Simulation summary

When Na6SnO5 (space group I4mm, no. 107) is calculated with r2SCAN shifted to the HSE06 gap, the refractive index at long wavelengths is 1.68, the electronic permittivity is 2.84, the refractive index at 589 nm is 1.72, the birefringence at long wavelengths is 0.019, the birefringence at 589 nm is 0.022 and the Abbe number is 24.